DFT results

Q: What does DFT (r2SCAN) give for Ba2LaReO6 [Fm-3m, cubic]?
A: The conventional cell volume is 640.0 Å³, the number of atoms in the cell is 40 and the volume per atom is 16.00 Å³.

Q: What does PET-OMAD-S (machine-learned potential) give for CuAg [P-6m2, hexagonal]?
A: The unit cell volume is 28.39 Å³ and the number of formula units Z is 1.

Q: What does OFR2 give for Ta5Zn [P-62m]?
A: The cell volume (Z = 1) is 105.0 Å³.

Task: estimate the HSE06+D3 result for Ga5Al3TeSe7 [P3m1].
Answer: unit cell volume 415.0 Å³ and number of atoms in the cell 16

Q: What does DFT (r2SCAN) give for Cu5Hg2Ga [Fmmm, orthorhombic]?
A: The unit cell volume is 454.3 Å³, the number of atoms in the cell is 32 and the volume per atom is 14.20 Å³.

Task: estimate the DFT (r2SCAN) result for K4Br3Cl [Im-3m].
Answer: unit cell volume 485.4 Å³ and number of formula units Z 2

Task: estimate the r2SCAN+U result for KMoF6 [Immm].
Answer: volume of the unit cell 372.2 Å³ and number of formula units Z 2

Q: What does PET-MAD-S 1.6 (machine-learned potential) give for Sr2Cu3Al6 [P-62m]?
A: The volume of the conventional unit cell is 219.2 Å³, the number of formula units Z is 1 and the volume per atom is 19.93 Å³.

Q: What does DFT-PBEsol give for W2Ti [Cmcm, orthorhombic]?
A: The unit cell volume (12 atoms) is 187.0 Å³ and the volume per atom is 15.58 Å³.

Task: estimate the DFT (r2SCAN) result for Mg3Zn8Ga [R3m].
Answer: volume of the conventional unit cell (hexagonal axes) 578.2 Å³ and number of formula units Z 3

Task: estimate the hybrid DFT (HSE06) result for rock-salt SnTe [Fm-3m, cubic].
Answer: cell volume (Z = 4) 257.3 Å³

Q: What does DFT (r2SCAN) give for CaAg2O4 [I4_1/a, tetragonal]?
A: The volume of the conventional unit cell (28 atoms) is 354.8 Å³ and the volume per atom is 12.67 Å³.

Task: estimate the hybrid DFT (HSE06) result for Tm3YO6 [Pm].
Answer: volume of the unit cell (Z = 3) 393.6 Å³

Task: estimate the DFT-PBEsol result for LaSc2NS2 [P-3m1, trigonal].
Answer: unit cell volume (Z = 1) 101.2 Å³

Task: estimate the vdW-DF2 result for RhCo3Al4 [P4/mmm, tetragonal].
Answer: conventional cell volume 103.5 Å³, number of atoms in the cell 8 and volume per atom 12.93 Å³

Task: estimate the DFT (r2SCAN) result for AgAlGeSe4 [I-4, tetragonal].
Answer: conventional cell volume (Z = 2) 356.4 Å³ and volume per atom 25.46 Å³

Task: estimate the DFT-PBEsol result for Li [Fm-3m].
Answer: cell volume V 81.49 Å³ and number of atoms in the cell 4

Q: What does DFT-PBEsol give for Cs2NiCl5 [I4mm, tetragonal]?
A: The cell volume V (16 atoms) is 505.6 Å³.

Q: What does MACE-MPA-0+D3(BJ) (machine-learned potential) give for RbCdInI5Br [P1, triclinic] (remark: doubtful: it relaxed to a cell whose proportions differ from the given one's by over 8%)?
A: The unit cell volume (9 atoms) is 363.6 Å³.

Q: What does DFT-PBEsol give for Cu2InAlO4 [P-3m1, trigonal]?
A: The cell volume V is 93.84 Å³ and the number of formula units Z is 1.

Q: What does OFR2 give for Be2HgZnS4 [R3m, rhombohedral]?
A: The unit cell volume (hexagonal axes) is 435.3 Å³, the number of atoms in the cell is 24 and the volume per atom is 18.14 Å³.

Task: estimate the DFT-PBEsol result for Ga3AlN2Sb2 [Pm].
Answer: cell volume (8 atoms) 144.7 Å³

Task: estimate the DFT (r2SCAN) result for ScTl3C3 [P6_3/mmc, hexagonal].
Answer: unit cell volume 238.8 Å³ and number of formula units Z 2

Q: What does SevenNet-0 (machine-learned potential) give for SnTiF6 [Fm-3m]?
A: The unit cell volume is 637.1 Å³ and the number of formula units Z is 4.